Within PBEsol, orthorhombic ZrIrPt (Pnma) is found to have a net moment of 0.00 μB/formula unit.

CaGeN2 (P212121) was studied in LDA, where its net moment equals 0.00 μB/formula unit.

PbC2NH8I2Br (P1) was studied in r2SCAN, where its net moment equals 0.00 μB/formula unit.

triclinic LiSr₈Cu₃(AsO₄)₇(SO₄) (P1) was studied in r2SCAN+U (remark: the magnetic order is undecided), where its net moment equals 1.00 μB/formula unit.

Within r2SCAN+rVV10, monoclinic TlNbTeO₅ (Cc) is found to have a net moment of 0.00 μB/formula unit.

rhombohedral nickel(II) titanate (NiTiO₃) (R3) was studied in PBEsol (remark: doubtful: the cell isn't fully relaxed; another spin order may be lower), where its net moment equals 2.00 μB/formula unit.

cubic perovskite NaMoO₃ was studied in r2SCAN (remark: the magnetic order is undecided), where its net moment equals 0.17 μB/formula unit.

Within r2SCAN, cubic Cu₆MgO₈ (Fm-3m) is found to have a net moment of 1.98 μB/formula unit.

SrW6Br6Cl8 (R-3) was studied in r2SCAN, where its net moment equals 0.00 μB/formula unit.

monoclinic W₂V₂S₇Se (Pm) was studied in optB88-vdW (remark: another spin order may be lower), where its net moment equals 1.19 μB/formula unit.

high-temperature monoclinic bismuth phosphate was studied in r2SCAN, where its net moment equals 0.00 μB/formula unit.

Within HSE06, monoclinic strontium carbide is found to have a net moment of 0.00 μB/formula unit.